Simulation summary

formula, method, intrinsic Seebeck coefficient at 600 K [uV/K], intrinsic Seebeck coefficient at 900 K [uV/K]
CuAu-ordered AlInAs₂, r2SCAN+SOC, -671, -433